Computed values

[r²SCAN+rVV10] amorphous 53Ta2O5·47Bi2O3 (remark: a learned potential made the glass; this method failed its lab check; its conductivities tend to be low): κ_AF at room temperature = 0.607 W m⁻¹ K⁻¹, thermal diffusivity coefficient at room temperature = 0.281 mm²/s